Ba2Mo2NO5 (P4/mmm) / MACE-MPA-0 (machine-learned potential) / lowest Γ-point phonon frequency excluding acoustic modes (imaginary reported as negative): 69.41 cm^-1
RbGeH3 (R3m), on the lattice of CsGeH3 / DFT (PBEsol) / lowest Γ-point phonon frequency excluding acoustic modes (imaginary reported as negative): 42.87 cm^-1
Zn5S4Te (R3m), at 1.5 GPa / DFT (r2SCAN) / lowest Γ-point phonon frequency excluding acoustic modes (imaginary reported as negative): 36.94 cm^-1
Ca2Au2PSb (P3m1), at 3 GPa / SevenNet-l3i5 (machine-learned potential) / lowest Γ-point phonon frequency excluding acoustic modes (imaginary reported as negative): 56.02 cm^-1
HgZnS2 (Cm) / PET-OMat-S (machine-learned potential) / lowest Γ-point phonon frequency excluding acoustic modes (imaginary reported as negative): 25.39 cm^-1
α-Zn2V2O7, +2.25% shear strain between [010] and [100] / DFT (r2SCAN) / lowest Γ-point phonon frequency excluding acoustic modes (imaginary reported as negative): 73.28 cm^-1 / one-third of the trace of the high-frequency dielectric tensor: 4.149 / directionally averaged long-wavelength refractive index: 2.037
MnCuZn6 (P4/mmm), -2% biaxial strain in the (001) plane / hybrid DFT (HSE06) / lowest Γ-point phonon frequency excluding acoustic modes (imaginary reported as negative): 91.83 cm^-1
Sb2S2Se (R-3m) / rVV10 / lowest Γ-point phonon frequency excluding acoustic modes (imaginary reported as negative): 51.44 cm^-1